Calculations on CaF2-type nickel disilicide (+2.25% biaxial strain parallel to (110), zero out-of-plane strain) with HSE06 yield a lowest optical phonon at the zone centre (negative if imaginary) of 272.4 cm⁻¹.

With PBEsol, we obtain for Ba2IrZnN (P4/mmm) a lowest optical phonon at the zone centre (negative if imaginary) of 25.84 cm⁻¹.